DFT results

B3Ba4LiN6 (Im-3m) was studied in r2SCAN meta-GGA, where its volume of the conventional unit cell (28 atoms) equals 484.2 Å³.
TaNbP2 (P3m1) was studied in DFT (PBEsol), where its volume of the conventional unit cell (8 atoms) equals 150.1 Å³.
Within PBE+D3, σ-AlTa2 (P42/mnm) is found to have a volume of the conventional unit cell of 500.4 Å³ and a number of formula units Z of 10.
Within DFT (PBEsol), Bi2FeO6Ru (C2/m) is found to have a volume of the conventional unit cell of 242.4 Å³, a number of atoms in the cell of 20 and a volume per atom of 12.12 Å³.